Computed values

a learned potential gives a-(SiO2)0.895(Y2O3)0.105 a mass per unit volume of 2.716 g/cm3, an atomic number density ρ0 of 67.780 atoms/nm³ and a coordination number averaged over all cations of 4.393.

HSE06 gives Cd-site Li (LiCd) in stannite copper cadmium tin selenide (I-42m) a (0/-1) level relative to the valence band maximum of 0.04 eV and a (0/-1) level's depth below the conduction band minimum of 0.57 eV.

r2SCAN+rVV10 predicts that orthorhombic LiSe3TeTl (Cmcm) has an unscreened Drude ħω_p of 2.23 eV, a minimum unscreened plasma energy over polarizations of 0.93 eV, a lowest-energy plasmon of 15.38 eV, a solar absorptance of an opaque sample of 50 %, a visible transmittance T_vis at a film thickness of 10 nm of 19 % and a width of the energy range where the principal components of Re ε differ in sign of 0.00 eV.

r2SCAN+rVV10 predicts that P42/mnm MgF2(101) on Pm-3m SrMnO3(111), fit 2 has a W_sep of 1.55 J m-2, a shortest distance across the interface of 1.98 Å and a dipole-induced potential shift at the interface of 1.65 eV.

r²SCAN gives monoclinic Au2O16S4Sr (C2/c) a shear modulus μ of 12.4 GPa, an E-modulus of 31.6 GPa, a Poisson's ratio σ of 0.28, a theoretical density of 3.90 g/cm3, a modulus of hydrostatic compression of 17.2 GPa and a universal elastic anisotropy (AU) of 4.2.

MACE-MPA-0 (machine-learned potential) predicts that Mg2Co4As3P (Amm2) has an enthalpy of formation of -0.33 eV atom⁻¹.

r2SCAN+U predicts that monoclinic tungsten(IV) oxide (P2_1/c) has a W 5d PDOS per atom integrated over occupied states of 3.6, a centroid of the occupied W 5d PDOS (E_VBM = 0) of -4.28 eV, an O 2p PDOS per atom integrated over occupied states of 4.9 and a centroid of the occupied O 2p PDOS (E_VBM = 0) of -5.28 eV.

a fit to the RPA's screening (on r2SCAN's bands) gives orthorhombic BrCaCsI3Na (Pnma) a range-separation parameter of 1.14 Å⁻¹.

HSE06 predicts that BeGa2S4 (I-4) (carriers: holes) has a hole mass mh along the lowest-mass direction with the HSE06 hybrid functional of 0.80 mₑ, a largest principal hole effective mass (HSE06) of 1.07 mₑ, an assured hole density-of-states effective mass (HSE06) of 1.29 mₑ, a hole Fermi surface complexity factor (HSE06) of 1.8, an assured valence-band Fermi surface complexity factor Nv*K* from HSE06 of 1.8 and a minimum vertical separation between the two highest valence bands near the VBM (HSE06) of 0.04 eV.

r2SCAN with HSE06 band edges gives Zr on La's site in LaCuHf2N4 (Cmcm) (in equilibrium with the phases into which the crystal would decompose) (remark: further charges may be stable) a formation energy (charge +1, Fermi level at VBM) of 1.07 eV and a formation energy (charge 0, Fermi level at VBM) of 2.08 eV.

HSE06 + SOC predicts that electrons in GeSi7 (P-43m) has a maximum PF/τ at 300 K of 11 ×10¹⁰ W/(m K² s), a maximum PF/τ at 600 K of 40 ×10¹⁰ W/(m K² s) and a maximum PF/τ at 900 K of 81 ×10¹⁰ W/(m K² s).

r²SCAN predicts that Ag2ZnTiS4 (I-4) has an atomic volume of 21.8 Å³/atom.

r²SCAN gives hexagonal CdCuDy (P-62m) a B0 of 80 GPa.

PBEsol predicts that tetragonal Au2Sn2Sr (I4/mmm) has an electrical resistivity at 300 K of 17.8 μΩ cm.

r²SCAN gives orthorhombic AsFe2NSr (Cmcm) a Fe 3d PDOS per atom integrated over occupied states of 6.6, an occupied Fe 3d band center relative to the Fermi level of -3.21 eV, an As 4s PDOS per atom integrated over occupied states of 1.6, an occupied As 4s band center relative to the Fermi level of -12.01 eV, an As 4p PDOS per atom integrated over occupied states of 4.3 and an occupied As 4p band center relative to the Fermi level of -4.03 eV.

r2SCAN with HSE06 band edges predicts that Ba-site K (KBa) in trigonal BaCa2MgO8Si2 (P-3) (remark: further charges may be stable) has a (0/-1) level relative to the valence band maximum of 1.43 eV and a (0/-1) level's depth below the conduction band minimum of 5.51 eV.

When Cd4Se6Si (Cc) is measured, the band gap is 1.74 eV (single crystal, direct, photocurrent quantum yield spectra). HSE06 gives monoclinic Cd4Se6Si (Cc) a calculated smallest direct gap of 1.79 eV and a bandgap calculated with spin–orbit coupling (SOC) of 1.75 eV.

r2SCAN with HSE06 band edges predicts that antisite In on the Nb sublattice (InNb) in monoclinic indium orthoniobate (P2/c) (remark: further charges may be stable) has a (-1/-2) level relative to the valence band maximum of 1.64 eV and a (-1/-2) level's depth below the conduction band minimum of 3.17 eV.

HSE06 gives monoclinic Cl4Cs2F2V (C2/m) a largest absolute integrated magnetization in any V atomic sphere of 0.75 Bohr magnetons.

HISS gives MnIr3Al2 (P-3m1) a calculated bandgap of 0.00 eV.

r2SCAN+rVV10 predicts that monoclinic AcK3Np2S6 (C2/m) has an electron effective mass for density of states calculations of 0.68 mₑ, a conduction-band effective DOS at 300 K of 1.4e+19 per cm³, an energy separation to the next conduction band of the same spin of 0.42 eV, a separation between Ec↑ and Ec↓ of 0.34 eV, an effective mass (holes) of 1.8 mₑ and a density-of-states mass md* for holes of 1.9 mₑ.

r²SCAN gives hexagonal yttrium sulfofluoride (P6_3/mmc) (remark: has imaginary modes) a high-frequency dielectric constant of 4.36, a n of 2.09, a refractive index anisotropy (Δn) of 0.010, an optical reflectivity at photon energies below Eg of 0.124, an electronic polarizability of 7.48 Å³ per formula unit and a frequency of the highest polar LO mode of 496 cm⁻¹.

r²SCAN gives the (100) spinel CdS4Y2 surface a γ_surf of 0.67 J m-2.

r2SCAN+rVV10 gives hexagonal NaNbSe2 (P6_3/mmc) a shear modulus μ of 47 GPa and an E-modulus of 115 GPa.